DFT results

Crystal, Space group, Functional, Remark, Result
La3Fe5O12, Ia-3d, r²SCAN+U, -, cell volume (160 atoms) 2083 Å³
BiBrF₂, "Pmmn, orthorhombic", r²SCAN+rVV10, -, cell volume (Z = 2) 164.3 Å³
Rb₃AlBi₂, "Ibam, orthorhombic", r²SCAN+rVV10, -, volume of the conventional unit cell 1024 Å³; number of formula units Z 4
PbCu2O4, I41/a, r²SCAN+U, -, volume of the unit cell 305.2 Å³; number of atoms in the cell 28
AgCdI3, R-3, DFT-HSE06, -, "unit cell volume (hexagonal axes, Z = 6) 1154 Å³"
γ′-Ni₄N, -, DFT-HSE06, "doubtful: the cells may be in different spin or electronic states, so their differences needn't come from the stated change", unit cell volume 52.44 Å³; number of atoms in the cell 5
In₄Ga₄SbAs₃Bi₄, "R3m, rhombohedral", DFT-PBEsol, -, "conventional cell volume (hexagonal axes, 48 atoms) 1482 Å³; volume per atom 30.89 Å³"
NaAuTe, "Cmcm, orthorhombic", DFT-r2SCAN, -, volume of the unit cell 355.2 Å³; number of atoms in the cell 12; volume per atom 29.60 Å³